Calculated properties

orthorhombic Y3GaInN5 [Imm2] was studied in vdW-DF3-opt2, where its cell volume equals 268.9 Å³ and its number of atoms in the cell equals 20. monoclinic strontium iodate (Sr(IO3)2) [P21] was studied in DFT-r2SCAN, where its unit cell volume equals 286.6 Å³, its number of atoms in the cell equals 18 and its volume per atom equals 15.92 Å³. monoclinic In5BN6 [Cm] was studied in DFT-PBE, where its unit-cell volume equals 332.6 Å³ and its number of atoms in the cell equals 24. trigonal Te4As3PCl4 [P3m1] was studied in r²SCAN+D3(BJ), where its conventional cell volume (Z = 1) equals 316.0 Å³. rhombohedral ordered Ga0.5Al0.5SbS3 [R3m] was studied in rVV10, where its unit-cell volume (hexagonal axes, 30 atoms) equals 664.7 Å³. Within r²SCAN+rVV10, W2Te3Se [Pmn21] is found to have a cell volume of 303.0 Å³ and a number of formula units Z of 2. trigonal ordered In0.5Ga0.5S0.5Se0.5 [P3m1] was studied in DFT (LDA), where its unit-cell volume (4 atoms) equals 97.64 Å³ and its volume per atom equals 24.41 Å³. Within PET-OMat-S (machine-learned potential), cubic Ni2MnSb [Pm-3m] is found to have a cell volume V of 229.9 Å³ and a number of formula units Z of 4. Within SevenNet-l3i5+D3(BJ) (machine-learned potential), rhombohedral barium titanate is found to have a unit cell volume (hexagonal axes, 15 atoms) of 197.1 Å³. Within DFT-r2SCAN, tetragonal NiRh2Ga3 [P4/mmm] is found to have a unit cell volume of 78.12 Å³, a number of atoms in the cell of 6 and a volume per atom of 13.02 Å³. Within r²SCAN+rVV10, wurtzite mercury telluride is found to have a conventional cell volume (Z = 2) of 139.1 Å³. rhombohedral Mg4Au3Cu [R-3m] was studied in DFT-PBEsol, where its unit cell volume (hexagonal axes, Z = 3) equals 402.5 Å³. Within r²SCAN+D3(BJ), monoclinic ordered InTe0.5Se0.5 [Cm] (remark: doubtful: it relaxed to a cell whose proportions differ from the given one's by over 8%) is found to have a unit cell volume (8 atoms) of 240.4 Å³ and a volume per atom of 30.04 Å³. Within DFT-PBEsol, Zr5Ru [P4/mmm] is found to have a cell volume V of 122.4 Å³ and a number of atoms in the cell of 6. orthorhombic bromine trifluoride (BrF3) [Cmc21] was studied in MACE-MPA-0+D3(BJ) (machine-learned potential), where its unit cell volume (16 atoms) equals 283.1 Å³ and its volume per atom equals 17.69 Å³. rhombohedral In2GaAlO6 [R3] was studied in DFT-PBE, where its unit-cell volume (hexagonal axes) equals 334.3 Å³, its number of formula units Z equals 3 and its volume per atom equals 11.14 Å³. Within r²SCAN+D3, niobium iron antimonide half-Heusler is found to have a unit-cell volume of 205.1 Å³, a number of formula units Z of 4 and a volume per atom of 17.09 Å³. Within DFT-PBEsol, monoclinic ScGaO3 [C2/m] is found to have a volume of the unit cell of 234.4 Å³, a number of atoms in the cell of 20 and a volume per atom of 11.72 Å³. Within DFT-PBEsol, tetragonal Sr2MgSn2O7 [P-421m] is found to have a conventional cell volume of 396.1 Å³, a number of atoms in the cell of 24 and a volume per atom of 16.50 Å³. hexagonal Li2ZnGe [P63/mmc] was studied in DFT-r2SCAN, where its volume of the conventional unit cell (8 atoms) equals 129.3 Å³. wurtzite zinc selenide was studied in DFT-PBEsol, where its volume of the conventional unit cell (4 atoms) equals 89.84 Å³. Within DFT-PBEsol, monoclinic Fr5Br2I3 [C2/m] is found to have a unit cell volume of 1094 Å³ and a number of formula units Z of 2. Within DFT-PBEsol, In6AlSb3As4 [R3m] is found to have a volume of the conventional unit cell (hexagonal axes, Z = 3) of 1012 Å³. Within DFT-r2SCAN, Sr2NiWO6 [I4/m] is found to have a volume of the conventional unit cell of 245.5 Å³ and a number of formula units Z of 2. Within DFT-r2SCAN, Sr2Zn4SnSi3 [P-4m2] is found to have a unit cell volume of 203.9 Å³ and a number of formula units Z of 1. monoclinic zirconium tritelluride (ZrTe3) [P21/m] was studied in r²SCAN+D4, where its cell volume V equals 239.2 Å³ and its number of formula units Z equals 2. Within r²SCAN+U, monoclinic RaWF6 [C2/m] is found to have a unit-cell volume of 254.9 Å³ and a number of atoms in the cell of 16. trigonal Ge(SeO4)2 [P-3] was studied in r²SCAN+rVV10, where its volume of the unit cell (Z = 1) equals 137.5 Å³ and its volume per atom equals 12.50 Å³. rhombohedral GaAl3As4 [R3m] was studied in DFT-PBEsol, where its conventional cell volume (hexagonal axes) equals 547.2 Å³ and its number of formula units Z equals 3. triclinic Ba2Ni7F18 [P-1] was studied in r²SCAN+U, where its unit-cell volume equals 332.6 Å³ and its number of atoms in the cell equals 27. Al2Se5 [I4/m] was studied in MS-PBEl, where its unit-cell volume equals 371.5 Å³ and its number of atoms in the cell equals 14. BaCu2O3 [Cmmm] was studied in DFT-HSE06, where its volume of the unit cell (12 atoms) equals 179.6 Å³.